Calculated properties

With PBEsol, we obtain for Au3 Pt13 Zr4 [P-3m1] a cell volume V (40 atoms) of 643.2 Å³. Calculations on rutile PtO2 with PBE yield a cell volume V of 68.32 Å³, a number of atoms in the cell of 6 and a volume per atom of 11.39 Å³. With PBEsol, we obtain for Ag1 Al1 Co1 [I4mm] a cell volume V (Z = 2) of 80.34 Å³. With SevenNet-l3i5 (machine-learned potential), we obtain for Ba1 Hf2 O6 Sr1 [P4/mmm] a cell volume V of 145.2 Å³ and a number of formula units Z of 1.